| formula | symmetry | method | remark | result |
|---|---|---|---|---|
| ZnCd<sub>5</sub>Se<sub>2</sub>Te<sub>4</sub> | P3m1, #156 | DFT (PBEsol) | - | cell volume V 372.5 Å³; number of formula units Z 1 |
| wurtzite CuH | - | r2SCAN0 | - | cell volume V (4 atoms) 31.96 Å³; volume per atom 7.990 Å³ |
| GeSnO<sub>4</sub> | C2, #5 | MACE-MPA-0 (machine-learned potential) | - | cell volume V 476.7 Å³; number of formula units Z 4 |
| AuGaS<sub>2</sub> | R-3m, #166 | DFT-LDA | - | cell volume V (hexagonal axes) 233.4 Å³; number of atoms in the cell 12; volume per atom 19.45 Å³ |
| CsTaAs<sub>2</sub> | I-42d, #122 | PET-MAD-S 1.6 (machine-learned potential) | doubtful: it relaxed to a cell whose proportions differ from the given one's by over 8% | cell volume V 583.1 Å³; number of formula units Z 4; volume per atom 36.45 Å³ |
| MgPNS<sub>2</sub> | I4<sub>1</sub>cd, #110 | r2SCAN+rVV10 | - | cell volume V 1408 Å³; number of atoms in the cell 80; volume per atom 17.60 Å³ |
| SnGe2Te3 | Cm | PET-OMat-S (machine-learned potential) | - | cell volume V (Z = 2) 363.2 Å³ |
| As<sub>2</sub>O<sub>3</sub> | P2<sub>1</sub>, #4 | r2SCAN+D4 | - | cell volume V 161.6 Å³; number of formula units Z 2 |
| Ba<sub>3</sub>Ag<sub>3</sub>In | Cmcm, #63 | r2SCAN meta-GGA | - | cell volume V 924.0 Å³; number of atoms in the cell 28 |
| WMo<sub>3</sub>S<sub>5</sub>Se<sub>3</sub> | Pm, #6 | GFN1-xTB (tight binding) | doubtful: it relaxed to a cell whose proportions differ from the given one's by over 8% | cell volume V (12 atoms) 219.8 Å³ |
| CaGeAs | P4/nmm, #129 | r2SCAN+rVV10 | - | cell volume V 143.7 Å³; number of formula units Z 2; volume per atom 23.95 Å³ |
| Zn<sub>8</sub>SO<sub>7</sub> | P3m1, #156 | HSE06 hybrid DFT | - | cell volume V (16 atoms) 204.3 Å³; volume per atom 12.77 Å³ |